With DFT (r2SCAN), we obtain for Rb$_4$IrO$_4$ in C2/m an energy above hull (E$_{hull}$) of 0.0 meV/atom, a cohesive energy of the solid of 3.73 eV per atom, a theoretical density of 5.15 g cm⁻³ and an energy of formation including the spin-orbit interaction of -1.347 eV per atom. With DFT (r2SCAN), we obtain for AuSbO4 in Cc an energy above hull (E$_{hull}$) of 78 meV/atom, a cohesive energy of the solid of 3.70 eV per atom, a theoretical density of 8.73 g cm⁻³ and an energy of formation including the spin-orbit interaction of -0.817 eV per atom. With DFT (r2SCAN), we obtain for Ba2TbAg5S6 in C2/m (remark: 4f levels left out) an energy above hull (E$_{hull}$) of 0.0 meV/atom and a theoretical density of 5.93 g cm⁻³. With r2SCAN+U, we obtain for InWO$_4$ in P2$_1$/c an energy above hull (E$_{hull}$) of 38 meV/atom and a theoretical density of 8.29 g cm⁻³. Calculations on KInHfTe$_3$ in P2$_1$/m with r2SCAN+rVV10 yield an energy above hull (E$_{hull}$) of 33 meV/atom, a cohesive energy of the solid of 3.84 eV per atom, a theoretical density of 5.93 g cm⁻³ and an energy of formation including the spin-orbit interaction of -0.874 eV per atom. Calculations on RbBiCu$_2$F$_8$ in I422 with r2SCAN+U yield an energy above hull (E$_{hull}$) of 33 meV/atom, a theoretical density of 5.31 g cm⁻³ and an energy of formation including the spin-orbit interaction of -2.264 eV per atom. Calculations on CoSnO$_3$ in R$\bar{3}$ with r2SCAN+U yield an energy above hull (E$_{hull}$) of 26 meV/atom, a theoretical density of 6.56 g cm⁻³ and an energy of formation including the spin-orbit interaction of -1.643 eV per atom. Calculations on BaPH in R3m with DFT (r2SCAN) yield an energy above hull (E$_{hull}$) of 0.0 meV/atom, a cohesive energy of the solid of 3.50 eV per atom and a theoretical density of 3.76 g cm⁻³. Calculations on beta-YbBO$_3$ with DFT (r2SCAN) yield an energy above hull (E$_{hull}$) of 35 meV/atom, a cohesive energy of the solid of 6.46 eV per atom, a theoretical density of 6.75 g cm⁻³ and an energy of formation including the spin-orbit interaction of -3.140 eV per atom. Calculations on MgFeCl5 in C2/c with r2SCAN+U+rVV10 yield an energy above hull (E$_{hull}$) of 95 meV/atom and a theoretical density of 2.37 g cm⁻³. Calculations on orthorhombic perovskite CsCaI$_3$ with r2SCAN+rVV10 yield an energy above hull (E$_{hull}$) of 15 meV/atom, a cohesive energy of the solid of 3.31 eV per atom, a theoretical density of 4.13 g cm⁻³ and an energy of formation including the spin-orbit interaction of -1.827 eV per atom. Experimentally, it has a density of 4.1 g/cm³ (single crystal). With r2SCAN+rVV10, we obtain for Sr$_3$Po$_2$Se in P$\bar{3}$m1 an energy above hull (E$_{hull}$) of 26 meV/atom, a cohesive energy of the solid of 4.18 eV per atom, a theoretical density of 5.80 g cm⁻³ and an energy of formation including the spin-orbit interaction of -1.872 eV per atom. Calculations on YScIrO$_6$ in P$\bar{3}$1c with DFT (r2SCAN) yield an energy above hull (E$_{hull}$) of 29 meV/atom, a cohesive energy of the solid of 6.05 eV per atom, a theoretical density of 6.12 g cm⁻³ and an energy of formation including the spin-orbit interaction of -2.466 eV per atom. Calculations on ordered CuBr$_{0.5}$Cl$_{0.5}$ in I$\bar{4}$2d with DFT (r2SCAN) yield an energy above hull (E$_{hull}$) of 53 meV/atom, a cohesive energy of the solid of 3.04 eV per atom and a theoretical density of 4.83 g cm⁻³. Calculations on K$_3$Ra$_2$UO$_6$ in C2/m with r2SCAN+U yield an energy above hull (E$_{hull}$) of 0.0 meV/atom and a theoretical density of 6.18 g cm⁻³. Calculations on PbWF5 in C2/c with r2SCAN+U yield an energy above hull (E$_{hull}$) of 26 meV/atom and a theoretical density of 6.53 g cm⁻³. Calculations on K2CuMnCl6 in I4/mmm with r2SCAN+U yield an energy above hull (E$_{hull}$) of 20 meV/atom and a theoretical density of 2.82 g cm⁻³. Calculations on Cs$_7$Fe$_4$S$_8$ in Cc with r2SCAN+rVV10 yield an energy above hull (E$_{hull}$) of 4 meV/atom, a cohesive energy of the solid of 3.77 eV per atom and a theoretical density of 3.97 g cm⁻³. Calculations on BaTeSe$_3$ in P2$_1$/m with r2SCAN+rVV10 yield an energy above hull (E$_{hull}$) of 35 meV/atom, a cohesive energy of the solid of 3.57 eV per atom, a theoretical density of 5.29 g cm⁻³ and an energy of formation including the spin-orbit interaction of -0.994 eV per atom. With r2SCAN+rVV10, we obtain for Ba$_2$P$_2$Se$_6$ in R$\bar{3}$ an energy above hull (E$_{hull}$) of 50 meV/atom, a cohesive energy of the solid of 3.94 eV per atom and a theoretical density of 4.77 g cm⁻³. Calculations on Li$_2$SrVCl$_6$ in R3 with r2SCAN+U yield an energy above hull (E$_{hull}$) of 53 meV/atom and a theoretical density of 2.66 g cm⁻³. Calculations on RbAgS in Cmcm with r2SCAN+rVV10 yield an energy above hull (E$_{hull}$) of 0.0 meV/atom, a cohesive energy of the solid of 3.14 eV per atom and a theoretical density of 4.39 g cm⁻³. Calculations on Rb3CaPb2F9 in P-3m1 with DFT (r2SCAN) yield an energy above hull (E$_{hull}$) of 48 meV/atom, a cohesive energy of the solid of 4.19 eV per atom, a theoretical density of 4.77 g cm⁻³ and an energy of formation including the spin-orbit interaction of -2.948 eV per atom. With DFT (r2SCAN), we obtain for Rb$_2$PbPdF$_6$ in Fm$\bar{3}$m an energy above hull (E$_{hull}$) of 52 meV/atom, a cohesive energy of the solid of 3.75 eV per atom, a theoretical density of 5.28 g cm⁻³ and an energy of formation including the spin-orbit interaction of -2.344 eV per atom.